Simulation summary

| compound | symmetry | method | unit-cell volume [Å³] | number of formula units Z | volume per atom [Å³] |
|---|---|---|---|---|---|
| TiZn2ON2 | #36 | r²SCAN | 285.1 | 4 | 11.88 |